Computed values

tetragonal Ti2CO2 [I-4m2] by PBE+D3(BJ) → unit-cell volume (10 atoms) 125.5 Å³
BaNd2CuO5 [P4/mbm] by PBE+D3 → unit-cell volume 262.6 Å³, number of atoms in the cell 18
trigonal Eu5Nb4O15 [P-3m1] by r²SCAN → unit-cell volume 314.4 Å³, number of atoms in the cell 24
Cs2AgSbCl6 double perovskite [Fm-3m] by PET-OMat-S (machine-learned potential) → unit-cell volume 1274 Å³, number of formula units Z 4
orthorhombic gallium tantalate [Cmmm] by r²SCAN → unit-cell volume (Z = 2) 130.6 Å³
RbLaTa2O7 [P4/mmm] by HSE06 → unit-cell volume 169.5 Å³, number of atoms in the cell 11
tetragonal Hf10CoSb5 [I422] by PBE → unit-cell volume 670.4 Å³, number of formula units Z 2
rhombohedral NiAgCu2 [R3m] by MACE-MPA-0 (machine-learned potential) → unit-cell volume (hexagonal axes, Z = 3) 160.4 Å³
monoclinic NiMnS4 [P2_1/c] by r²SCAN → unit-cell volume (12 atoms) 202.6 Å³
monoclinic BaBiO3 [C2/m] by PBE → unit-cell volume (20 atoms) 341.4 Å³
orthorhombic Sr3Sb4 [Fdd2] by r²SCAN+rVV10 → unit-cell volume 1938 Å³, number of formula units Z 8
tetragonal DyRu2P2 [I4/mmm] by PBEsol → unit-cell volume 152.4 Å³, number of formula units Z 2, volume per atom 15.24 Å³
InGa2P3 [P3m1] by GFN1-xTB (tight binding) → unit-cell volume (6 atoms) 140.7 Å³
hexagonal Cu2GaFeO4 [P-6m2] by HSE06 → unit-cell volume 179.3 Å³, number of atoms in the cell 16
tetragonal Rb2CoF4 [I4/mmm] by PBEsol → unit-cell volume (Z = 2) 229.0 Å³
hexagonal PtIr3Ge2 [P-6m2] by r²SCAN → unit-cell volume (6 atoms) 87.68 Å³
tetragonal NiPd3Pt12 [P4/mmm] by r²SCAN → unit-cell volume (16 atoms) 239.2 Å³
tetragonal bismuth oxyselenide [I4/mmm] by HSE06 → unit-cell volume (Z = 2) 183.9 Å³
Tl6TaCl12 [R-3] by r²SCAN+rVV10 → unit-cell volume (hexagonal axes, 57 atoms) 1737 Å³
monoclinic ordered BeZn0.5Cd0.5S0.5Te1.5 [C2] by r²SCAN → unit-cell volume 788.7 Å³, number of atoms in the cell 32
rhombohedral cadmium sulfide [R3m] by HSE06 → unit-cell volume (hexagonal axes) 611.8 Å³, number of atoms in the cell 24
orthorhombic ZrGe3O8 [Cmmm] by rigid-ion Morse (force field) → unit-cell volume 245.5 Å³, number of formula units Z 2
SrZrP2O8 [C2/m] by PBEsol → unit-cell volume (Z = 2) 334.6 Å³
tetragonal TiCo2Pd [P4/mmm] by r²SCAN → unit-cell volume (4 atoms) 51.40 Å³
orthorhombic TiGeO4 [Cmmm] by r²SCAN+D3(BJ)-ATM → unit-cell volume 118.0 Å³, number of atoms in the cell 12, volume per atom 9.834 Å³
wurtzite GaN [P63mc] by r²SCAN → unit-cell volume 45.48 Å³, number of formula units Z 2, volume per atom 11.37 Å³
tetragonal LiCa2Al [P4/mmm] by PBEsol → unit-cell volume 109.4 Å³, number of formula units Z 1
cubic calcium disilicide [P4_132] by WC → unit-cell volume (Z = 4) 253.9 Å³, volume per atom 21.16 Å³
w-boron nitride by SCAN → unit-cell volume 23.48 Å³, number of formula units Z 2
rhombohedral ScGaN2 [R-3m] by PET-OMat-S (machine-learned potential) → unit-cell volume (hexagonal axes) 256.0 Å³, number of formula units Z 6
monoclinic NiTi by PET-OMat-S (machine-learned potential) → unit-cell volume 54.92 Å³, number of formula units Z 2
MnPt [P4/mmm] by revPBE → unit-cell volume (2 atoms) 29.88 Å³